Calculated properties

ScAl2B2N5 [Imm2] | PET-OMat-S (machine-learned potential) | lowest q = 0 optical phonon frequency ν_opt (minus sign if imaginary): 124.5 1/cm
PdIr6Sn4 [P3m1, #156] | PET-OMat-S (machine-learned potential) | lowest q = 0 optical phonon frequency ν_opt (minus sign if imaginary): 22.07 1/cm
chalcopyrite-type CuPN2 | r2SCAN | lowest q = 0 optical phonon frequency ν_opt (minus sign if imaginary): 121.0 1/cm | phonon thermal conductivity along the c-axis at room temperature: 18.97 W/m·K
NaGaS2 [I-42d, #122] | PET-MAD-S 1.6 (machine-learned potential) | lowest q = 0 optical phonon frequency ν_opt (minus sign if imaginary): 88.10 1/cm
Be2HgZn2Te5 [I-4m2, #119] | PBEsol | lowest q = 0 optical phonon frequency ν_opt (minus sign if imaginary): 21.63 1/cm
Ag2SnTeO6 [R3, #146] | HSE06 | lowest q = 0 optical phonon frequency ν_opt (minus sign if imaginary): 71.24 1/cm
dipotassium ditelluride [Pbam, #55], -2.4% biaxial strain in (001), no Poisson relaxation | PBEsol | lowest q = 0 optical phonon frequency ν_opt (minus sign if imaginary): 10.53 1/cm
LiCaN [P4_2/mmc, #131] | PET-OMat-S (machine-learned potential) | lowest q = 0 optical phonon frequency ν_opt (minus sign if imaginary): 173.7 1/cm | orientation-averaged phonon thermal conductivity at room temperature: 9.425 W/m·K | basal-plane (⊥ c) lattice thermal conductivity at room temperature: 10.33 W/m·K | phonon thermal conductivity along the c-axis at room temperature: 7.623 W/m·K | isotopically pure lattice thermal conductivity κ_pure at room temperature, averaged over x, y and z: 9.689 W/m·K
Sn2O3 [C2/m], +2% biaxial strain in the (001) plane, other dimensions held | r2SCAN+D3(BJ) | lowest q = 0 optical phonon frequency ν_opt (minus sign if imaginary): 56.79 1/cm
Ta2NiAl3 [P63/mmc] | SevenNet-l3i5 (machine-learned potential) | lowest q = 0 optical phonon frequency ν_opt (minus sign if imaginary): 76.81 1/cm
W2RuNi [P4/mmm, #123] | BEEF-vdW | lowest q = 0 optical phonon frequency ν_opt (minus sign if imaginary): 108.3 1/cm
CoSn2 [I4/mcm], -1.5% uniaxial strain along [110] | r2SCAN | lowest q = 0 optical phonon frequency ν_opt (minus sign if imaginary): 99.08 1/cm